DFT results

When tetragonal Zr2N2S (space group #139) is calculated with PET-OMAD-S (machine-learned potential), the unit cell volume is 201.5 Å³ and the number of formula units Z is 2.
We ran r2SCAN+rVV10 on graphite (C) (space group P63/mmc) and found that its volume of the conventional unit cell is 34.59 Å³ and its number of atoms in the cell is 4.